Computed values

| Formula | Symmetry | Theory | Result |
|---|---|---|---|
| antiperovskite Ba3SnO | Pm-3m | MACE-MPA-0 (machine-learned potential) | volume of the unit cell (Z = 1) 165.8 Å³ |
| Ag2Se | Fm-3m | PW91 | unit cell volume 271.3 Å³; number of formula units Z 4; volume per atom 22.61 Å³ |
| Ca3Au4Ga4 | Immm | DFT-r2SCAN | unit cell volume (22 atoms) 454.1 Å³ |
| NaGaSSe | R3m | rev-vdW-DF2 | conventional cell volume (hexagonal axes, 24 atoms) 490.0 Å³ |
| TiSe | P63/mmc | HISS | conventional cell volume 65.95 Å³; number of formula units Z 2 |
| Dy(IO3)3 | P2_1/c | DFT-r2SCAN | volume of the unit cell 788.8 Å³; number of formula units Z 4 |
| Sc4TiNi2Si | I4/mcm | DFT-PBE | unit cell volume (32 atoms) 585.9 Å³ |
| ordered HfGeSe0.5S0.5 | P4mm | PET-OMat-S (machine-learned potential) | unit cell volume (6 atoms) 109.8 Å³ |
| NbMoRu3Co3 | Pm | SevenNet-l3i5 (machine-learned potential) | volume of the conventional unit cell (Z = 1) 106.7 Å³; volume per atom 13.34 Å³ |
| Ag2HgSiSe2S2 | C2 | r2SCAN+rVV10 | unit-cell volume 373.1 Å³; number of formula units Z 2 |
| AgCuO | Cmme | DFT-PBE | volume of the unit cell 191.3 Å³; number of atoms in the cell 12 |
| AgAu | P6_3/mmc | PET-OMat-S (machine-learned potential) | conventional cell volume 71.31 Å³; number of atoms in the cell 4 |